Simulation summary

According to r²SCAN+U, Mg4FeO5 (C2/m) has a shear modulus G of 93 GPa and a modulus of elasticity of 233 GPa.